Within r2SCAN meta-GGA, TiV5 in No. 65 is found to have a states at the Fermi level of 1.33 per eV per atom.
SrScS2F in No. 123 was studied in HSE06 hybrid DFT, where its electronic permittivity equals 4.86, its refractive index equals 2.21, its birefringence equals 0.370, its reflectance below the gap equals 0.141 and its electronic polarisability equals 13.9 Å³ per formula unit.
Zr2PtAl in No. 38 was studied in r2SCAN meta-GGA, where its states at Fermi level with spin-orbit coupling equals 0.90 per eV per atom and its cohesive energy with spin-orbit coupling equals 5.78 eV/atom.
Within r2SCAN meta-GGA, NaAc2NbO6 in No. 14 is found to have an energy of formation of -3.3 eV per atom.
CoNi9Sb2 in P4/mmm was studied in r2SCAN meta-GGA, where its mean Bader charge (Co) equals 0.25 e, its mean Bader charge (Ni) equals -0.10 e and its mean Bader charge (Sb) equals 0.31 e.
Within r2SCAN meta-GGA, MgHf2Ru5B2 in No. 127 is found to have a nearest neighbours (Ru–B) of 2.18 Å, a nearest neighbours (Hf–B) of 2.63 Å and a nearest neighbours (Mg–Ru) of 2.65 Å.
Within r2SCAN+rVV10, the (100) CoTi2Ge2 surface in No. 127 (12.1 Å film) is found to have a surface energy of 2.1 J/m².
Within HSE06 with spin–orbit coupling, p-type conduction in Si5O(PO4)6 in No. 148 (remark: The holes are so heavy that they may hop rather than move in bands, which the calculation assumes) is found to have a Seebeck coefficient at 600 K (doping 1e+18 per cm³) of 783 μV/K, a Seebeck coefficient at 600 K (doping 1e+19 per cm³) of 585 μV/K, a Seebeck coefficient at 600 K (doping 1e+20 per cm³) of 386 μV/K and a Seebeck coefficient at 600 K (doping 1e+21 per cm³) of 185 μV/K.
Within r2SCAN+U shifted to the HSE06 gap, KLiMnO2 in No. 12 is found to have a refractive index at long wavelengths of 1.79, an electronic permittivity of 3.21, a refractive index at 589 nm of 1.83, a birefringence at long wavelengths of 0.023, a birefringence at 589 nm of 0.026 and a Abbe number of 25.
Cs2NbF4 in No. 139 was studied in DFT (PBEsol), where its lowest optical phonon at the zone centre (negative if imaginary) equals 31.15 cm⁻¹.
Fe2O(AsO4) in C2/c was studied in r2SCAN+U, where its density equals 4.59 g/cm³ and its energy above competing phases equals 29 meV/atom.
The arsenic-arsenic pair (As_{Te}–As_{Te}) in zinc-blende CdTe in No. 216 was studied in HSE06 hybrid DFT, where its binding energy (positive if they attract) (As_Te(-1) + As_Te(-1) → As_Te–As_Te(-2)) equals -0.31 eV.
Within r2SCAN+rVV10, Rb2PdGe2Cl12 in No. 12 is found to have an energy of formation of -1.3 eV per atom.
Ag2AuSnTe4 in No. 121 was studied in r2SCAN+rVV10, where its bulk modulus equals 51 GPa.
Within r2SCAN meta-GGA, La3Mg2Zn in No. 123 is found to have a reflectance (450 nm) of 61 %, a reflectance (550 nm) of 58 %, a reflectance (633 nm) of 60 % and a reflectance (650 nm) of 60 %.
Within r2SCAN meta-GGA, KCd4V3O12 in No. 9 is found to have a mean electron mass of 3.70 electron masses.